ZrHfLaN$_{3}$ (space group P2$_{1}$/m, no. 11) was studied in DFT-r2SCAN, where its calculated band gap equals 0.0 eV.
Within DFT-r2SCAN, the (301) surface of K2CuAsS4 (space group I-4) (remark: perhaps lowered by a distortion) is found to have a surface energy per unit area of 0.3 J m-2.
V$_{2}$TiO$_{4}$ (space group Fd-3m, no. 227) was studied in GW (G₀W₀@r²SCAN), where its calculated band gap equals 1.4 eV.
C$_{14}$H$_{12}$Br$_{2}$CoO$_{6}$ (space group C2/c, no. 15) was studied in r²SCAN+rVV10, where its μ_0M_s equals 0.093 T.
SiP (silicon phosphide) (space group R3m, no. 160) was studied in r²SCAN+rVV10, where its formation enthalpy equals -0.2 eV per atom. Experiment gives SiP (Cmc21) a formation enthalpy of -15 kcal/mol.
Within r²SCAN+rVV10, KIn2PaCl8 (space group P2/m) is found to have an electron density-of-states effective mass of 24 m_0, an electron effective density of states (Nc) at 300 K of 3e+21 cm^-3, an energy difference between the first and second conduction bands of 0.19 eV, a hole effective mass m$_{h}$* of 5.6 m_0, an effective hole mass for density of states calculations of 7.4 m_0 and an effective DOS N$_{v}$ (T = 300 K) of 5.1e+20 cm^-3.
Within r²SCAN+U, CoLaAsO$_{6}$ (space group C2, no. 5) is found to have a mean Bader basin volume V$_{Bader}$ of La of 18.9 Å^3, a mean Bader basin volume V$_{Bader}$ of Co of 6.7 Å^3, a mean Bader basin volume V$_{Bader}$ of As of 5.8 Å^3 and a mean Bader basin volume V$_{Bader}$ of O of 12.8 Å^3.
Within DFT-r2SCAN, the (001) surface of Cu3POSe3 (space group Cm) (ending in half a plane of Cu over 2 Se, from the bulk band edges) is found to have a VBM depth below vacuum of 4.3 eV.
Within r²SCAN+rVV10, BiAuBa$_{2}$ (space group Fm-3m, no. 225) is found to have an elastic constant C$_{11}$ of 66.5 GPa, an elastic constant C$_{12}$ of 19.3 GPa and an elastic constant C$_{44}$ of 14.1 GPa.
Cu5Al (space group P-62m) was studied in DFT-r2SCAN, where its hyperbolic bandwidth equals 0.00 eV and its average interband contribution to Im(ε) in the 800–2500 nm range equals 25.
Na$_{3}$B$_{20}$ (space group Cmmm, no. 65) was studied in DFT-r2SCAN, where its average self-force constant of Na equals 38 N/m and its average self-force constant of B equals 342 N/m.
Within DFT-r2SCAN, Al$_{10}$PdBa$_{3}$O$_{20}$ (space group C2/m, no. 12) is found to have a number of 2p electrons per oxygen atom in filled states of 5.2 and a barycentre of the filled part of the O 2p band referenced to the valence band edge E$_{v}$ of -2.79 eV.
SnPd$_{6}$La$_{2}$ (space group P-3m1, no. 164) was studied in DFT-r2SCAN, where its EFG tensor eigenvalue V$_{zz}$ for La equals -1.05 ×10²¹ V/m², its η$_{Q}$(La) equals 0.00, its La quadrupolar coupling constant C$_{Q}$ (absolute value) equals 5.24 MHz, its max. NQR freq. (La) equals 1.12 MHz, its EFG tensor eigenvalue V$_{zz}$ for Pd equals -9.93 ×10²¹ V/m² and its η$_{Q}$(Pd) equals 0.80.
La2ZnCoO6 (space group R-3) was studied in r²SCAN+U, where its number of 3d electrons per cobalt atom in filled states equals 6.9, its barycentre of the filled part of the Co 3d band referenced to the valence band edge E$_{v}$ equals -3.37 eV, its number of 2p electrons per oxygen atom in filled states equals 4.9 and its barycentre of the filled part of the O 2p band referenced to the valence band edge E$_{v}$ equals -2.24 eV.
Hg$_{4}$TeSe$_{3}$ (space group P-43m, no. 215) was studied in DFT-HSE06, where its calculated band gap equals 0.0 eV.
CsHSe (space group P2$_{1}$/m, no. 11) was studied in PBEsol+D4 (remark: without LO-TO splitting), where its maximum zone-center phonon frequency (no LO-TO splitting) equals 2286 cm^-1.